First-principles data

| Formula | Symmetry | Case | Method | Remark | Result |
|---|---|---|---|---|---|
| copper(II) selenate | P2₁/m, monoclinic | - | r2SCAN | - | volume 12 Å³/atom |
| intermetallic V₇Pt | I4/mmm, tetragonal | - | r2SCAN | metallic, and in good metals electrons carry most of the heat | bulk over shear modulus 2.74; longitudinal sound speed 6.14 km/s; transverse sound speed 3.04 km/s; mean sound speed 3.41 km/s; Debye temperature 429 K; minimum lattice thermal conductivity 1.2 W/(m K) |
| SrAgSF | P4/nmm, tetragonal | (1 0 1) surface, Sr-terminated, with AgF beneath | r2SCAN | - | outer atoms move out from slab middle (Sr) -0.24 Å |
| CaB4 | P4/mbm | - | r2SCAN | - | plasma frequency 2.75 eV; rms Fermi velocity 4.73 ×10⁵ m/s; resistivity times mean free path 32.9 ×10⁻¹⁶ Ω m²; lowest plasma frequency 2.54 eV; highest plasma frequency 3.12 eV; resistivity times mean free path along best axis 25.9 ×10⁻¹⁶ Ω m² |
| calcium manganese tantalum oxide (Ca₂MnTaO₆) | P-1, triclinic | - | HSE06 | - | sizes of the largest moments within atomic spheres (Mn) 3.33 μB |
| Al(111)/TaP(001) junction | - | - | r²SCAN+rVV10 | - | shortest distance across 2.65 Å; contact potential -0.550 eV |
| indium orthovanadate | Cmcm, orthorhombic | holes | r²SCAN + spin-orbit coupling | - | highest power factor over relaxation time (300 K) 17 ×10¹⁰ W/(m K² s); highest power factor over relaxation time (600 K) 38 ×10¹⁰ W/(m K² s); highest power factor over relaxation time (900 K) 46 ×10¹⁰ W/(m K² s) |
| RbNb(AsO₄)₂ | C2/m, monoclinic | - | r2SCAN | - | electrons per atom (filled shells, Rb 4p) 6.0; band centre from the valence band top (filled shells, Rb 4p) -7.70 eV; electrons per atom (filled shells, Nb 4d) 2.5; band centre from the valence band top (filled shells, Nb 4d) -4.15 eV; electrons per atom (filled shells, As 4s) 0.5; band centre from the valence band top (filled shells, As 4s) -8.41 eV |
| titanium trisulphide | P2₁/m, monoclinic | substitutional iron on the titanium site, sublattice concentration 1/8 | r²SCAN+rVV10 | - | substitution energy 4.8 eV |
| bismuth palladium oxide (BiPd₆O₈) | Fm-3m, cubic | - | r2SCAN | metallic, and in good metals electrons carry most of the heat | bulk over shear modulus 3.79; longitudinal sound speed 5.38 km/s; transverse sound speed 2.38 km/s; mean sound speed 2.68 km/s; Debye temperature 324 K; minimum lattice thermal conductivity 0.93 W/(m K) |
| lanthanum magnesium oxide (La₂MgO₄) | Cmce, orthorhombic | - | r2SCAN | - | volume 14 Å³/atom |
| tantalum rhodium silicide (Ta₄RhSi) | P4/mcc, tetragonal | - | r2SCAN | - | states at the Fermi level per eV per atom of its element (Ta 5d) 1.20; states at the Fermi level per eV per atom of its element (Rh 4d) 0.45; states at the Fermi level per eV per atom of its element (Si 3p) 0.11 |
| TiAl2Si2 | P-3m1 | - | r2SCAN | - | volume 17 Å³/atom |
| zinc beryllium selenide (ZnBeSe₂) | I-42d, tetragonal | zinc vacancy | r²SCAN with HSE06 band edges | - | unpaired electrons (charge -1) 1; unpaired electrons (charge -2) 0.00 |
| InZrF5 | P21/c | - | r2SCAN | - | electrons per atom (filled shells, In 5s) 1.8; band centre from the valence band top (filled shells, In 5s) -1.19 eV; electrons per atom (filled shells, In 5p) 0.5; band centre from the valence band top (filled shells, In 5p) -3.66 eV; electrons per atom (filled shells, Zr 4d) 1.5; band centre from the valence band top (filled shells, Zr 4d) -5.67 eV |
| amorphous W64B36 | - | - | r2SCAN | a learned potential made the glass; not converged | thermopower at 300 K -4.2 μV/K |
| rubidium manganese iron oxide (RbMn₃FeO₈) | Cm, monoclinic | - | r2SCAN | - | mean spins with what they induce (Fe) 4.74 μB |
| Ti2Zn2Al7 | C2/m | - | r2SCAN | - | wavelength (dip in reflectance) 400 nm; reflectance (dip in reflectance) 52 % |
| intermetallic Ti₃Co₂Ga | P4/mmm, tetragonal | - | r2SCAN | - | electrons per atom (filled shells, Ti 3d) 3.0; band centre from the Fermi level (filled shells, Ti 3d) -2.09 eV; electrons per atom (filled shells, Co 3d) 7.7; band centre from the Fermi level (filled shells, Co 3d) -2.69 eV; electrons per atom (filled shells, Ga 4s) 1.2; band centre from the Fermi level (filled shells, Ga 4s) -7.18 eV |
| titanium iron boride (TiFe₂B₄) | Immm, orthorhombic | - | r2SCAN | - | interband ε2 (0.5 eV) 51; interband ε2 (0.75 eV) 45; interband ε2 (1 eV) 36; interband ε2 (1.25 eV) 25; interband ε2 (1.5 eV) 21; interband ε2 (2 eV) 21 |
| Cmcm Pd3Te2(010) on P63/mmc ScAl3C3(0001) | - | - | r²SCAN+rVV10 | this method failed a lab check: work of separation | work of separation 1.93 J/m² |
| ordered CrTa₀.₅Nb₀.₅C₂ | R-3m, rhombohedral | - | SevenNet-0 (machine-learned potential) | without LO-TO splitting | top optical phonon 667 cm-1 |
| intermetallic La₃Mg₇Sn₄ | C2/m, monoclinic | - | r2SCAN | - | states at the Fermi level 0.29 per eV per atom |
| ε-hafnium(II) hydride | I4/mmm, tetragonal | electrons | HSE06 + spin-orbit coupling | - | highest power factor over relaxation time (300 K) 0.92 ×10¹⁰ W/(m K² s); highest power factor over relaxation time (600 K) 4.9 ×10¹⁰ W/(m K² s); highest power factor over relaxation time (900 K) 13 ×10¹⁰ W/(m K² s) |